DFT results

Formula & Functional & Remark & Phonon entropy Sph (T = 300 K) [k_B per atom] & ZPE [meV/atom] \\
\hline
non-crystalline Si₀.₉₅Al₀.₀₅Ox & r²SCAN+rVV10 & a learned potential made the glass; the cells have voids & 1.66 & 105 \\
non-crystalline LaAlOx (La:Al = 90:10) & r²SCAN+rVV10 & a learned potential made the glass & 3.14 & 50.9 \\
amorphous calcium-titanium-lanthanum (70 at.% Ca, 20 at.% Ti and 10 at.% La) & DFT-r2SCAN & a learned potential made the glass; the alloy has partly unmixed; some cells are partly ordered & 5.12 & 22.1 \\
non-crystalline Te₀.₅₄Si₀.₄₆ & r²SCAN+rVV10 & a learned potential made the glass & 4.43 & 36.3 \\
a-Co₀.₆₈Ga₀.₂Zr₀.₁₂ & DFT-r2SCAN & a learned potential made the glass & 3.90 & 33.0 \\
non-crystalline Zr₀.₃₉Hf₀.₃₅Ti₀.₁₇La₀.₀₉O₁.₉₆ & r²SCAN+rVV10 & a learned potential made the glass & 2.37 & 67.8 \\
non-crystalline silicon oxynitride (SiO₀.₅₄₅N₀.₉₇) & r²SCAN+rVV10 & a learned potential made the glass & 1.29 & 110 \\
a-Co₀.₇B₀.₂₄Fe₀.₀₆ & DFT-r2SCAN & a learned potential made the glass & 2.95 & 50.6 \\
non-crystalline germanium-tellurium-selenium (10 at.% Ge, 10 at.% Te and 80 at.% Se) & r²SCAN+rVV10 & a learned potential made the glass & 5.29 & 24.7 \\
non-crystalline Te₀.₅Se₀.₃₅Ge₀.₁₅ & r²SCAN+rVV10 & a learned potential made the glass & 5.57 & 22.1 \\
amorphous Ge45Ga17Se26Te12 & r²SCAN+rVV10 & a learned potential made the glass & 4.65 & 27.5 \\
non-crystalline Te₀.₅Ge₀.₃₈In₀.₁₂ & r²SCAN+rVV10 & a learned potential made the glass & 5.56 & 20.3 \\
non-crystalline silicon lanthanum oxynitride (Si₀.₆₃La₀.₃₇O₁.₂₇₅N₀.₃₆) & r²SCAN+rVV10 & a learned potential made the glass & 2.10 & 87.4 \\
a-Fe₀.₆₈B₀.₁₄Ga₀.₁₂Zr₀.₀₆ & DFT-r2SCAN & a learned potential made the glass & 3.34 & 43.3 \\
amorphous Ta59Hf18Zr18Si5 oxide & r²SCAN+rVV10 & a learned potential made the glass & 2.38 & 72.1 \\
amorphous As41Ge28Se31 & r²SCAN+rVV10 & a learned potential made the glass & 4.58 & 28.7 \\